Calculated properties

| compound | symmetry | functional | K0 [GPa] | expt. |
|---|---|---|---|---|
| Gd3TaO7 | C2221, #20 | r²SCAN | 144 | - |
| La3Pd4Au2 | C2/m | r²SCAN | 85 | - |
| CuGa2Al6 | Immm | r²SCAN | 82 | - |
| TiPd6In | P4/mmm | r²SCAN | 175 | - |
| C4H6N4 | C2/c, #15 | r2SCAN+rVV10 | 17 | - |
| MgMo2Rh3 | P4/mmm, #123 | r²SCAN | 206 | - |
| MgMnSiO5 | P-1, #2 | r2SCAN+U | 129 | - |
| BaS4O13 | C2/c, #15 | r²SCAN | 22 | - |
| La2Pd3ZnGe4 | P-4m2, #115 | r²SCAN | 109 | - |
| Ba3AsP | P21/c | r2SCAN+rVV10 | 30 | - |
| K3YI6 | R-3, #148 | PET-OMat-S (machine-learned potential) | 9 | - |
| SrMgAl4 | P6/mmm | PET-MAD-S 1.6 (machine-learned potential) | 46 | - |
| Cu2Mn(PO4)2 | P1, #1 | r2SCAN+U | 85 | - |
| SmNi9In2 | P4/mbm, #127 | r²SCAN | 154 | - |
| ZrFe3 | P63/mmc | r²SCAN | 148 | - |
| LaAuZnIn | F-43m | r²SCAN | 75 | - |
| BeZn3S4 | I-42m | PET-OMAD-S (machine-learned potential) | 80 | - |
| CaTi11O20 | P-1, #2 | r2SCAN+U | 145 | - |
| CaPtO3 | Cmcm, #63 | LAK | 161 | - |
| Cd2Zn3SSe4 | R3m | GGA-PBEsol | 61 | - |
| SrZn3(CO3)4 | R32, #155 | r²SCAN | 117 | - |
| O3-NaScO2 | R-3m, #166 | r²SCAN | 115 | - |
| Ti5N6 | P3 | r²SCAN | 237 | - |
| Sc8CuAg2 | C2/m, #12 | r²SCAN | 71 | - |
| La2PtGe2 | C2/m, #12 | r²SCAN | 78 | - |
| C11H13NO | P21, #4 | r2SCAN+rVV10 | 11 | - |
| Sc4As2PSe | P4/mmm, #123 | r²SCAN | 96 | - |
| Ta55Sb8Se10 | C2 | r²SCAN | 99 | - |
| CeIr2Ge2 | P4/nmm, #129 | r²SCAN | 159 | - |
| LaLuN2 | P4/mmm | PET-OMat-S (machine-learned potential) | 138 | - |
| Fe3N (triiron nitride) | C2221, #20 | r²SCAN | 170 | Fe3N (ε, P6322): bulk modulus = 172 GPa |
| Zr10CrW | P-1, #2 | PET-OMat-S (machine-learned potential) | 85 | - |